Calculated properties

Ag1 Mo2 Pd6 (space group P-6m2, hexagonal) by r2SCAN → product of resistivity and electron mean free path along the least favourable axis 27.3 ×10⁻¹⁶ Ω m²
o-hafnia (space group Pca21, orthorhombic), Si substitutional on Hf by HSE06 → full width at half maximum of the emission band at 300 K for hole capture at charge -1 0.91 eV
1T-titanium(IV) sulfide by r2SCAN+rVV10 → density of states effective mass for electrons 1.9 m_e, effective density of states at the conduction band edge at 300 K 6.7e+19 cm^-3, splitting between the lowest and second-lowest conduction bands 1.45 eV, effective mass of holes 0.26 m_e, m*_DOS,h 0.76 m_e, effective density of states at the valence band edge at 300 K 1.7e+19 cm^-3
Mo1 O6 Sr2 Ta1 (space group P21/c, monoclinic) by r2SCAN+U → stiffness matrix element C44 77.6 GPa, stiffness matrix element C55 74.5 GPa, stiffness matrix element C66 106 GPa, stiffness matrix element C15 2.0 GPa, stiffness matrix element C25 4.3 GPa, stiffness matrix element C35 -7.0 GPa
Co4 Ga1 Hf3 (space group Im-3m, cubic) by MACE-MPA-0 (machine-learned potential) → ΔEf -0.4 eV/atom
In1 Ni6 Ta1 (space group P4/mmm, tetragonal) by r2SCAN → imaginary dielectric function ε2 (interband only) at 3 eV 16, imaginary dielectric function ε2 (interband only) at 5 eV 8.6
S6 Ta2 W1 (space group C2/m, monoclinic) by r2SCAN+rVV10 → volume per atom 20 Å^3/atom
zinc-blende GaAs (space group F-43m), P on Ga's site by DD-RSH-CAM → emission bandwidth at 300 K for electron capture by a center of charge +2 0.27 eV
Ba3CaPb2O9 (space group P-3m1) by BEEF-vdW (remark: doubtful: it includes the strain energy of another functional's geometry) → ΔEf -1.9 eV/atom
Br3 Cs2 F3 K1 Mo1 (space group Fmm2, orthorhombic) by HSE06 (remark: doubtful: two programs disagree under PBEsol) → maximum atom-resolved spin moment 1.916 μ_B
fibrous red phosphorus (P), substitutional Se impurity, crystallographic site 2i, (x, y, z) = (0.29, 0.37, 0.33) by r2SCAN+rVV10 with HSE06 band edges → emission bandwidth at 300 K for electron capture by a center of charge +1 0.41 eV
Cr1 N6 Th3 (space group Cmc21, orthorhombic) by r2SCAN → electron effective mass along a 3.3 m_e, electron effective mass me* along the b direction 5.0 m_e, effective mass of electrons along the crystallographic c axis 7.7 m_e